{"formula": "BaSeS", "sg": "Cmcm", "xc": "LDA", "conventional cell volume [Å³]": 341.3, "number of atoms in the cell": 12}
{"formula": "In₂SeS", "sg": "P6̄m2", "xc": "PBE+D3", "conventional cell volume [Å³]": 227.6, "number of formula units Z": 2, "volume per atom [Å³]": 28.45}
{"formula": "10H-SiC", "sg": "P3m1", "xc": "r2SCAN+D4", "conventional cell volume [Å³]": 205.2, "number of atoms in the cell": 20, "volume per atom [Å³]": 10.26}
{"formula": "SnGe", "sg": "P63mc", "xc": "PET-OMat-S (machine-learned potential)", "conventional cell volume [Å³]": 120.2, "number of atoms in the cell": 4}
{"formula": "AlYCu₂", "sg": "Fm3̄m", "xc": "WC", "conventional cell volume (Z = 4) [Å³]": 259.0}
{"formula": "AgCd₂GaSe₄", "sg": "I4̄2m", "xc": "r2SCAN+rVV10", "conventional cell volume (16 atoms) [Å³]": 422.5}
{"formula": "SrPd₂Al₃", "sg": "P6/mmm", "xc": "HISS", "conventional cell volume [Å³]": 113.1, "number of atoms in the cell": 6}
{"formula": "In₄P₂AsSb", "sg": "P3m1", "xc": "GFN1-xTB (tight binding)", "conventional cell volume [Å³]": 229.3, "number of atoms in the cell": 8}
{"formula": "B2 LuAu", "xc": "PBE", "conventional cell volume (Z = 1) [Å³]": 44.24}
{"formula": "Sr2BiNbO6", "sg": "Pn-3", "xc": "r²SCAN", "conventional cell volume [Å³]": 596.8, "number of atoms in the cell": 40}
{"formula": "SrLaGa₃O₇", "sg": "Cmm2", "xc": "r²SCAN", "conventional cell volume [Å³]": 692.6, "number of atoms in the cell": 48, "volume per atom [Å³]": 14.43}
{"formula": "Sr₄NTe₂", "sg": "I4/mmm", "xc": "r2SCAN+rVV10", "conventional cell volume [Å³]": 431.6, "number of formula units Z": 2}
{"formula": "Tl₂GeSe₃", "sg": "P1̄", "xc": "r²SCAN", "conventional cell volume [Å³]": 366.4, "number of formula units Z": 2}
{"formula": "Ga₅O₇", "sg": "Pc", "xc": "r²SCAN", "conventional cell volume (48 atoms) [Å³]": 587.5}
{"formula": "RuIr₂ZnGa₂Ge₂", "sg": "Pnn2", "xc": "r²SCAN", "conventional cell volume (32 atoms) [Å³]": 479.7}
{"formula": "calcite (CaCO₃)", "xc": "PET-OMAD-S (machine-learned potential)", "conventional cell volume (hexagonal axes) [Å³]": 364.4, "number of atoms in the cell": 30}
{"formula": "RuCu₂Al₄", "sg": "Cmmm", "xc": "PBEsol", "conventional cell volume [Å³]": 199.0, "number of formula units Z": 2}
{"formula": "Hg₃(BO₃)₂", "sg": "R3̄c", "xc": "PBEsol", "conventional cell volume (hexagonal axes) [Å³]": 927.3, "number of atoms in the cell": 66}
{"formula": "InBPSb", "sg": "R3m", "xc": "PBEsol", "conventional cell volume (hexagonal axes) [Å³]": 258.5, "number of formula units Z": 3}
{"formula": "Ruddlesden-Popper Rb₃Cd₂Cl₇", "xc": "r²SCAN", "conventional cell volume [Å³]": 722.6, "number of formula units Z": 2}
{"formula": "BaCeFe2O6", "sg": "P4/mmm", "xc": "PBEsol", "remark": "doubtful", "conventional cell volume (Z = 1) [Å³]": 111.3}
{"formula": "MnCoGa", "sg": "P3m1", "xc": "r²SCAN", "conventional cell volume [Å³]": 73.98, "number of formula units Z": 2}
{"formula": "LuPb2", "sg": "I4/mmm", "xc": "r²SCAN", "conventional cell volume [Å³]": 167.8, "number of atoms in the cell": 6, "volume per atom [Å³]": 27.97}
{"formula": "Zr2TiSi2", "sg": "P4/mbm", "xc": "r²SCAN", "conventional cell volume (10 atoms) [Å³]": 177.7, "volume per atom [Å³]": 17.77}